DFT-r2SCAN run on zinc-blende gallium phosphide (F-43m), excess electron self-trapped as a small polaron (remark: no self-trapped carrier was found) finished: polaron stabilization energy = 0.00 eV
DFT-r2SCAN run on InGaO (P21/c) finished: atomic volume = 19.2 Å³/atom
HSE06 with spin–orbit coupling run on AgHg2GaS4 (I-42m), valence-band holes finished: S at carrier concentration 1e+18 cm⁻³ and T = 900 K = 751 μV K⁻¹, S at carrier concentration 1e+19 cm⁻³ and T = 900 K = 564 μV K⁻¹, S at carrier concentration 1e+20 cm⁻³ and T = 900 K = 367 μV K⁻¹, S at carrier concentration 1e+21 cm⁻³ and T = 900 K = 182 μV K⁻¹
LDA+U run on TiVO4 (I41md), (110) surface plane, film thickness 11.4 Å (remark: doubtful: it includes the strain energy of another functional's geometry) finished: surface energy = 1.12 J/m^2
HSEsol run on Rb2LaReN4 (I-4), cell parameters taken from K2LaReN4 finished: calculated bandgap energy = 2.88 eV
r²SCAN+rVV10 run on C6H4ClN3O4 (P21) finished: energy separation ΔE to the next valence band = 0.00 eV
DFT-r2SCAN run on K2Cu(SO4)Cl2 (Pnma) finished: S–O nearest-neighbor distance = 1.46 Å, Cu–O nearest-neighbor distance = 2.01 Å, Cu–Cl nearest-neighbor distance = 2.23 Å, K–O nearest-neighbor distance = 2.72 Å
r²SCAN+rVV10 run on InSnSb2 (R-3m) finished: CIELAB lightness = 91, redness (a*) = -1, yellowness (b*) = -1, CIELAB chroma C* = 1
DFT-HSE06 run on PtIrNi2Al4 (Pmm2) (remark: doubtful: the k-mesh, or the interpolation on it, may be too coarse) finished: near-Fermi-level density of states (DOS, window half-width ≈ 0.2 eV) = 0.204 states/eV per atom
DFT-r2SCAN run on BaAlSi5O2N7 (P1) finished: distance to the convex hull = 0.0 meV atom⁻¹, energy of cohesion = 6.04 eV/atom, mass per unit volume = 3.69 g/cc
DFT-r2SCAN run on TaW (Fd-3m), (100) surface plane, outermost layer half a layer of TaW, subsurface TaW finished: outward displacement of the outermost Ta atoms relative to the slab centre = -0.17 Å, outward displacement of the outermost W atoms relative to the slab centre = -0.30 Å
DFT-r2SCAN run on SrCaCuGeSi2 (Fmmm), (001) surface plane, outermost layer half a layer of Ca, subsurface Ge finished: azimuthally averaged tensile surface stress = -0.8 N/m